Crystal & Space group & Method & DOS near E$_{F}$ (about ±0.2 eV) [states/eV per atom] & Average Fermi velocity [10⁵ m/s] & G$_{VRH}$ [GPa] & Young's modulus (Voigt–Reuss–Hill average) [GPa] & Elastic stiffness coefficient c$_{11}$ [GPa] & Elastic stiffness coefficient c$_{12}$ [GPa] \\
\hline
HfNbC & R3m, no. 160 & PBEsol & 0.642 & 3.907 & 51.98 & 142.6 & 333.8 & 118.9 \\